DFT results

* C12H12Cl4N2Pt (P-1): r2SCAN+D3(BJ) E_f -0.2 eV atom⁻¹
* sodium silver copper selenide NaAgCu2Se2 (P-3m1): r2SCAN optical absorption per unit volume of a small spherical particle in water between 400 and 700 nm 5.3 μm²/μm³, optical absorption per unit volume of a small spherical particle in water between 700 and 1350 nm 2.1 μm²/μm³
* Ca2In4Bi3 intermetallic (C2/m): r2SCAN+rVV10 V/N 28 Å³ per atom
* tin sulfide SnS (Imm2), uniaxial [001] strain of +1%: rev-vdW-DF2 longest Sn bond length in the first coordination shell 2.941 angstrom, average lateral strain -0.300 %
* a-Hf0.62Si0.27Zr0.11O2: r2SCAN+rVV10 (remark: a learned potential made the glass) mass density ρm 6.95 g/cc
* Ba4HfO12RuSn2 (R-3m): r2SCAN directionally averaged hole effective mass (harmonic mean) 4.505 m₀, maximum local spin moment 1.480 μ_B, mixing energy relative to Ba4HfRu3O12 and Ba4HfSn3O12 in the R-3m structure -4.556 meV/atom
* CaAgAlF6 (P-31c): r2SCAN shifted to the HSE06 gap static index of refraction (electronic only) 1.45, high-frequency dielectric constant 2.11, refractive index at a wavelength of 589 nm 1.46, static electronic birefringence 0.019, double refraction for 589 nm light 0.020, constringence 87
* BaNi2Zn9 intermetallic (I41/amd): r2SCAN N_5d(EF) of Ba in states/(eV·Ba atom) 1.10, N_3d(EF) of Ni in states/(eV·Ni atom) 0.72, N_3d(EF) of Zn in states/(eV·Zn atom) 0.010
* CoO6P2 (C2/c): r2SCAN+U mean on-site force constant Φii of Co 188 N/m, mean on-site force constant Φii of P 1011 N/m, mean on-site force constant Φii of O 392 N/m
* W(110) [Im-3m]/LaBi(100) [Fm-3m]: r2SCAN+rVV10 work of separation 2.16 J/m^2, shortest interfacial contact distance 2.86 angstrom, work function difference (W minus LaBi) 1.02 eV
* yttrium silver arsenide YAgAs2 (P4/nmm): r2SCAN shortest Ag–As bond length 2.77 angstrom, shortest As–As bond length 2.79 angstrom, shortest Y–As bond length 2.96 angstrom
* potassium tantalum selenide K4Ta2Se9 (P-1): r2SCAN elastic shear modulus 7 GPa, elastic modulus 17 GPa
* potassium lead uranium sulfide K2Pb2US6 (C2/m): r2SCAN+rVV10 n(U 5f) per atom summed over filled states 2.7, occupied U 5f band center relative to the valence band maximum -1.14 eV, n(S 3p) per atom summed over filled states 4.6, occupied S 3p band center relative to the valence band maximum -1.73 eV
* Sm3AuO6 (P-1): r2SCAN stiffness coefficient c45 6.0 GPa, stiffness coefficient c46 -6.4 GPa, stiffness coefficient c56 -7.8 GPa
* BMgNaO3 (C2/m): r2SCAN+rVV10 calculated smallest valence-to-conduction band separation at the same k-point 4.66 eV
* thallium silver cobalt fluoride Tl2AgCo3F12 (R-3m): HSE06 magnitude of the largest Co magnetic moment within atomic spheres 3.15 μ_B, magnitude of the largest F magnetic moment within atomic spheres 0.16 μ_B
* aluminum gallium nitride Al4GaN5 (Immm): HSE06 calculated direct band gap 4.838 eV
* WSe2 on TiNBr: r2SCAN+rVV10 with HSE06 band edges (remark: unreliable, as it has next to no gap; this method failed a lab check: barrier for holes) valence band discontinuity ΔEv (positive if higher in TiNBr) -1.635 eV
* RhSbSe (Pmn21): r2SCAN intraband plasma frequency 0.89 eV, √⟨v_F²⟩ 3.16 ×10⁵ m/s, ρ·λ 201 ×10⁻¹⁶ Ω m², minimum plasma frequency 0.75 eV, max. plasma freq. 0.99 eV, figure of merit ρλ along the optimal transport axis 162 ×10⁻¹⁶ Ω m²
* barium strontium sulfide Ba2SrS3 (P-3m1): WC E_f -2.3 eV atom⁻¹
* KLa2RuO6 (P21/c): r2SCAN EFG Vzz (K) -3.38 ×10²¹ V/m², (Vxx − Vyy)/Vzz at the K site 0.20, K quadrupolar coupling magnitude 4.93 MHz, highest K NQR frequency 2.48 MHz, EFG Vzz (La) -16.7 ×10²¹ V/m², (Vxx − Vyy)/Vzz at the La site 0.83
* As2Ni2O7 (P1): r2SCAN+U mh* (5° from a) 17 m₀
* NiCuSn2 intermetallic (P-3m1): r2SCAN elastic shear modulus 46.5 GPa, elastic modulus 122 GPa, Poisson's ratio ν 0.31, crystallographic density Dx 8.43 g/cc, inverse volume compressibility 107 GPa, universal anisotropy index A^U 0.81
* BaPt2Ni intermetallic (R-3m): HSE06 (remark: without LO-TO splitting) highest phonon wavenumber at q = 0 (without LO–TO splitting) 193 1/cm